Simulation summary

rhombohedral BGa<sub>3</sub>InSb<sub>5</sub> (R3m, #160) by LDA => unit cell volume (hexagonal axes) 804.6 Å³, number of formula units Z 3
tetragonal AlAs<sub>2</sub>Li (P-42<sub>1</sub>m, #113) by r²SCANh => unit cell volume 181.7 Å³, number of atoms in the cell 8
InB2NSb2 (Cm) by r²SCAN => unit cell volume (12 atoms) 211.6 Å³, volume per atom 17.64 Å³
LiAgCu4Ga2S8 (Amm2) by PET-OMat-S (machine-learned potential) => unit cell volume (32 atoms) 618.9 Å³
monoclinic Co<sub>4</sub>IrRh<sub>2</sub> (C2/m, #12) by MACE-MPA-0 (machine-learned potential) => unit cell volume 177.0 Å³, number of atoms in the cell 14
tetragonal Pd<sub>2</sub>PtYb (P4/mmm, #123) by r²SCAN+D3(BJ)-ATM => unit cell volume (Z = 1) 67.01 Å³
tetragonal ordered AgCl<sub>0.75</sub>Br<sub>0.25</sub> (I-42m, #121) by SevenNet-0 (machine-learned potential) => unit cell volume (16 atoms) 459.2 Å³
orthorhombic O<sub>5</sub>Ta<sub>2</sub> (Cmmm, #65) by GGA-PBE => unit cell volume (Z = 2) 193.7 Å³
tetragonal SeTe (I4/mmm, #139) by r²SCAN+rVV10 => unit cell volume (8 atoms) 217.8 Å³, volume per atom 27.23 Å³
rhombohedral CdS<sub>4</sub>SeZn<sub>4</sub> (R3m, #160) by GGA-PBE => unit cell volume (hexagonal axes) 657.4 Å³, number of formula units Z 3
Sr2MgPd4P3 (P-4m2) by r²SCAN => unit cell volume (Z = 1) 185.5 Å³, volume per atom 18.55 Å³
cubic LuPd<sub>2</sub>Sb (Fm-3m, #225) by PET-OMAD-S (machine-learned potential) => unit cell volume 294.4 Å³, number of formula units Z 4, volume per atom 18.40 Å³
hexagonal Ca<sub>2</sub>LaN<sub>2</sub> (P6<sub>3</sub>/mmc, #194) by r²SCAN+rVV10 => unit cell volume (Z = 2) 222.4 Å³, volume per atom 22.24 Å³
orthorhombic As<sub>2</sub>Sc<sub>3</sub>Se (Immm, #71) by GGA-PBEsol => unit cell volume 237.0 Å³, number of atoms in the cell 12, volume per atom 19.75 Å³
cubic CeTe (Fm-3m, #225) by GGA-PBEsol => unit cell volume 242.1 Å³, number of formula units Z 4, volume per atom 30.26 Å³
TiSiO4 (F222) by SevenNet-0+D3(BJ) (machine-learned potential) => unit cell volume 799.6 Å³, number of formula units Z 8
TiNiCuIn (F-43m) by OFR2 => unit cell volume 227.1 Å³, number of formula units Z 4
zinc-blende Si<sub>0.5</sub>Ge<sub>0.5</sub> by GGA-PBE => unit cell volume (8 atoms) 175.6 Å³
tetragonal Ga<sub>2</sub>PSb (I-42d, #122) by SCAN+rVV10 => unit cell volume 382.2 Å³, number of formula units Z 4
orthorhombic HgSSe<sub>2</sub>Zn<sub>2</sub> (Cmc2<sub>1</sub>, #36) by HSE06 => unit cell volume 574.9 Å³, number of atoms in the cell 24
cubic LaO<sub>6</sub>SrTaZn (F-43m, #216) by MACE-MPA-0 (machine-learned potential) => unit cell volume (Z = 4) 526.6 Å³
triclinic Cl<sub>5</sub>CrFW (P1, #1) by GGA-PBEsol (remark: not the ground state) => unit cell volume (8 atoms) 157.5 Å³
trigonal Cd<sub>2</sub>HgSSe<sub>2</sub> (P3m1, #156) by Stillinger-Weber (force field) => unit cell volume (Z = 1) 161.1 Å³
SrCaZrTiO6 (I-4) by r²SCAN+D3(BJ) => unit cell volume (20 atoms) 247.8 Å³
tetragonal BaCuPS<sub>4</sub> (I-4, #82) by r²SCAN0 => unit cell volume 369.2 Å³, number of atoms in the cell 14, volume per atom 26.37 Å³
Al1 Ga1 H8 K1 Rb1 (P2/m) by GGA-PBEsol => unit cell volume (12 atoms) 143.1 Å³
monoclinic BaK<sub>2</sub>NpTe<sub>4</sub> (P2/m, #10) by r²SCAN+rVV10 => unit cell volume (8 atoms) 314.4 Å³
BP (P63/mmc) by GFN1-xTB (tight binding) => unit cell volume 62.89 Å³, number of atoms in the cell 4
orthorhombic Ge<sub>3</sub>Ti<sub>2</sub> (Cmce, #64) by r²SCAN => unit cell volume 671.2 Å³, number of atoms in the cell 40
Ag4ZrSe4 (I-42m) by r²SCAN => unit cell volume 470.5 Å³, number of atoms in the cell 18
monoclinic B<sub>2</sub>Cr<sub>2</sub>O<sub>7</sub>Sr (C2, #5) by PBE+U => unit cell volume (24 atoms) 360.0 Å³, volume per atom 15.00 Å³
tetragonal AlMoRh<sub>2</sub> (P4/mmm, #123) by r²SCAN+rVV10+SOC => unit cell volume 54.99 Å³, number of atoms in the cell 4